We ran derived from diffusion Monte Carlo on cohesion (with LDA's fixed nodes) and from the RPA on formation and cohesion (on r2SCAN's orbitals) on Ca₂(BO₃)F in Pnma and found that its cohesive-energy deficit in the random-phase approximation (RPA) is 0.32 eV atom⁻¹.